{"formula": "Ca3IrGe3", "sg": "Cmcm", "xc": "DFT (r2SCAN)", "absorption cross section per unit volume of a small sphere in water from 400 to 700 nm [μm²/μm³]": 16, "absorption cross section per unit volume of a small sphere in water from 700 to 1350 nm [μm²/μm³]": 5.4}
{"formula": "Cu2CdSnTe3Se", "sg": "Cm", "xc": "r2SCAN+rVV10", "DOS at EF with SOC [per eV per atom]": 0.008}
{"formula": "Ti6MnGa2", "sg": "P-62m", "xc": "DFT (r2SCAN)", "shear modulus G [GPa]": 57.4, "Young's modulus E [GPa]": 144, "Poisson coefficient": 0.26, "ρ [g/cm^3]": 5.49, "inverse volume compressibility [GPa]": 98.3, "AU": 0.14}
{"formula": "CdZn2Se3", "sg": "Cc", "case": "Cu incorporated on the Cd sublattice (CuCd)", "xc": "r2SCAN+rVV10, against HSE06's band edges", "acceptor level above the VBM [eV]": 1.03, "depth of the deepest CTL from the closest band edge [eV]": 1.03}
{"formula": "Ti6CoAu", "sg": "I4/mmm", "xc": "SevenNet-l3i5 (machine-learned potential)", "remark": "doubtful: it relaxed to a cell whose proportions differ from the given one's by over 8%", "C44 [GPa]": 21.50, "ν (Hill average)": 0.409, "longitudinal sound speed in the polycrystalline material [km/s]": 4.720, "polycrystalline shear wave velocity [km/s]": 1.852, "Debye temperature from elastic constants [K]": 247.3}
{"formula": "Ca5P8", "sg": "C2/m", "case": "(010)-oriented surface, top layer Ca, then Ca and 2 P, from the bulk band edges", "xc": "DFT (r2SCAN)", "VBM depth below vacuum [eV]": 3.63}
{"formula": "ThGe", "sg": "Fm-3m", "case": "(100)-oriented surface", "xc": "DFT (r2SCAN)", "electron work function [eV]": 3.89}
{"formula": "Na2AgInI6", "sg": "R3", "xc": "r2SCAN+rVV10", "calculated minimum direct band gap with spin-orbit coupling [eV]": 1.78}
{"formula": "Li2MnZrS4", "sg": "P2/m", "xc": "r2SCAN shifted to the HSE06 gap", "calculated excess of the optical onset over the energy gap [eV]": 0.98, "direct absorption onset at α = 10 μm⁻¹ [eV]": 2.35, "direct-transition absorption coefficient α(589 nm) [per μm]": 4.2, "photovoltaic efficiency limit of a 0.5 μm film from direct optical transitions [%]": 12.1}
{"formula": "Ba3Pd9Sn2", "sg": "Immm", "xc": "DFT (r2SCAN)", "formation energy [eV/atom]": -0.55}
{"formula": "Cs2Au2SnS4", "sg": "Fddd", "case": "at 300 K", "xc": "r2SCAN+rVV10", "frequency ω at which the normalized cumulative κL reaches 50% [1/cm]": 25, "frequency ω at which the normalized cumulative κL reaches 90% [1/cm]": 80}
{"formula": "Fe(H2PO4)2·2H2O", "sg": "P21/c", "xc": "r2SCAN+U+rVV10", "elastic constant C44 [GPa]": 37.6, "elastic constant C55 [GPa]": 25.1, "elastic constant C66 [GPa]": 23.6, "elastic constant C15 [GPa]": -12.3, "elastic constant C25 [GPa]": -6.6, "elastic constant C35 [GPa]": -19.0}
{"formula": "CaY12Ni6", "sg": "Im-3", "xc": "DFT (r2SCAN)", "occupation n_4d per Y atom": 2.1, "centroid of the occupied Y 4d PDOS (EF = 0) [eV]": -1.47, "occupation n_3d per Ni atom": 8.9, "centroid of the occupied Ni 3d PDOS (EF = 0) [eV]": -2.05}
{"formula": "R-3m RbPrSe2(0001) on R-3m Sb2Te3(0001)", "xc": "r2SCAN+rVV10", "work of separation W_sep [J/m²]": 0.268, "d_min (film–substrate) [Å]": 3.83, "interfacial dipole shift [eV]": -2.24}
{"formula": "Cu3PSe4", "sg": "I-42m", "case": "H interstitial (H(i))", "xc": "r2SCAN with HSE06 band edges", "ε(+1/-1) − Ev [eV]": 0.47, "Ec − ε(+1/-1) [eV]": 0.48}
{"formula": "VAs4", "sg": "C2/c", "xc": "DFT (r2SCAN)", "mean atomic volume [Å^3/atom]": 19.3}
{"formula": "PbB5O7F3", "sg": "Cmc21", "xc": "DFT (r2SCAN)", "largest longitudinal component of the piezoelectric stress tensor in any direction [C/m2]": 0.45, "maximum longitudinal piezoelectric strain coefficient [pC/N]": 9.2, "largest shear piezoelectric strain coefficient [pC/N]": 8.7, "absolute value of the hydrostatic piezoelectric charge coefficient [pC/N]": 8.4, "piezoelectric voltage constant g33 maximized over crystal orientation [mV m/N]": 121, "largest electromechanical coupling k_t² [%]": 5.1}
{"formula": "Cu2HgIn2S5", "sg": "Cm", "case": "antisite In on the Cu sublattice (InCu), at (0, 0, 0) on Wyckoff site 2a, growth optimized to form this defect", "xc": "r2SCAN with HSE06 band edges", "remark": "further charges may be stable", "E_form (EF at midgap) [eV]": 0.47}
{"formula": "BaCaRh2In4", "sg": "Amm2", "xc": "DFT (r2SCAN)", "(ρλ)_max (worst transport axis) [×10⁻¹⁶ Ω m²]": 30.9}
{"formula": "ZnAl2Te4", "sg": "Fd-3m", "xc": "r2SCAN+rVV10", "calculated Eg [eV]": 0.86}
{"formula": "ordered RhGa0.5Al0.5", "sg": "Fm-3m", "xc": "DFT (r2SCAN)", "absorption cross section per unit volume of a small sphere in water from 400 to 700 nm [μm²/μm³]": 16, "absorption cross section per unit volume of a small sphere in water from 700 to 1350 nm [μm²/μm³]": 7.6}
{"formula": "CoCrS2", "sg": "P-4m2", "xc": "r2SCAN+rVV10", "ε2^inter(3 eV)": 9.9, "ε2^inter(5 eV)": 3.5}
{"formula": "O3-NaTiS2", "sg": "R-3m", "xc": "DFT (r2SCAN)", "reflectance at a wavelength of 450 nm [%]": 24, "reflectance at a wavelength of 550 nm [%]": 20, "reflectance at a wavelength of 633 nm [%]": 17, "reflectance at a wavelength of 650 nm [%]": 16}
{"formula": "VFe4AlSi2", "sg": "R-3m", "xc": "r2SCAN + SOC", "remark": "The undoped crystal's own electrons and holes change the coefficient by 10 μV/K or more up to 10¹⁸ per cm³ at 600 K and up to 10¹⁹ at 900 K, and the second set's often at heavier doping and lower temperature too. Those values hang on the gap, and on giving electrons and holes the same relaxation time", "thermopower S (undoped, a direction, 600 K) [uV/K]": 427, "thermopower S (undoped, a direction, 900 K) [uV/K]": 307, "thermoelectric power of the undoped crystal parallel to the c axis at 600 K [uV/K]": 424, "thermoelectric power of the undoped crystal parallel to the c axis at 900 K [uV/K]": 313}